Task: estimate the LDA+U result for ordered Zn$_{0.5}$Cd$_{0.5}$Se (No. 156).
Answer: unit cell volume 192.2 Å³ and number of atoms in the cell 8

Q: What does r2SCAN+rVV10 give for CuHfTaTe5 (P21/m)?
A: The unit cell volume is 419.8 Å³ and the number of formula units Z is 2.

Task: estimate the r2SCAN+rVV10 result for Cs2CuCl (Cmcm).
Answer: unit cell volume (Z = 4) 643.1 Å³

Task: estimate the r2SCAN+rVV10 result for Rb$_4$UPu$_3$Te$_8$ (No. 166).
Answer: unit cell volume (hexagonal axes, Z = 3) 1858 Å³

Task: estimate the GGA-PBEsol result for altaite (lead telluride).
Answer: unit cell volume 266.5 Å³ and number of formula units Z 4

Task: estimate the GGA-PBEsol result for strontium sulfite (SrSO$_3$) (No. 11).
Answer: unit cell volume (10 atoms) 139.0 Å³

Task: estimate the PET-MAD-S 1.6 (machine-learned potential) result for Ta5Mo (P4/mmm).
Answer: unit cell volume (6 atoms) 106.3 Å³

Task: estimate the r²SCAN result for Fe$_2$Co$_3$Al (No. 139).
Answer: unit cell volume (24 atoms) 273.6 Å³

Q: What does r²SCAN give for Ag$_6$InSn (No. 187)?
A: The unit cell volume (8 atoms) is 148.8 Å³.

Task: estimate the r²SCAN result for V$_4$PdP$_5$ (No. 194).
Answer: unit cell volume 285.0 Å³ and number of atoms in the cell 20

Task: estimate the GGA-PBEsol result for Ca2SnO4 (Pbam).
Answer: unit cell volume (14 atoms) 181.6 Å³

Task: estimate the AM05 result for CuPt-ordered GaAlAs$_2$ (No. 160).
Answer: unit cell volume (hexagonal axes) 278.1 Å³ and number of formula units Z 3

Task: estimate the r²SCAN result for ZrMnRh$_2$ (No. 123).
Answer: unit cell volume 63.48 Å³, number of atoms in the cell 4 and volume per atom 15.87 Å³

Task: estimate the PET-OMat-S (machine-learned potential) result for VFeN$_2$ (No. 115).
Answer: unit cell volume 40.90 Å³ and number of atoms in the cell 4

Task: estimate the r²SCAN result for BaMg$_2$Ga (No. 129).
Answer: unit cell volume (8 atoms) 238.5 Å³

Task: estimate the PET-OMAD-S (machine-learned potential) result for TaPbSe$_2$ (No. 187).
Answer: unit cell volume (Z = 1) 94.85 Å³